AuSbSe2 (P3m1); DFT (PBE); unit cell volume (Z = 1) 121.9 Å³; volume per atom 30.47 Å³
CdHgTe2 (P-4m2); DFT (PBE); unit cell volume 145.3 Å³; number of formula units Z 1
GeO3Ti (P4mm); PET-MAD-S 1.6 (machine-learned potential); unit cell volume (Z = 1) 63.85 Å³; volume per atom 12.77 Å³
TcTi4 (Cmcm); DFT (r2SCAN); unit cell volume (20 atoms) 327.0 Å³; volume per atom 16.35 Å³
cryolite (AlF6Na3); RPBE; unit cell volume 262.8 Å³; number of formula units Z 2; volume per atom 13.14 Å³
Ir2NbRu (Cmcm); MACE-MPA-0 (machine-learned potential); unit cell volume 240.6 Å³; number of atoms in the cell 16; volume per atom 15.04 Å³
Mg6S5Se (P3m1); MACE-MPA-0 (machine-learned potential); unit cell volume 286.8 Å³; number of atoms in the cell 12
HI3Li4 (Pm-3m); DFT-LDA; unit cell volume 176.7 Å³; number of formula units Z 1; volume per atom 22.09 Å³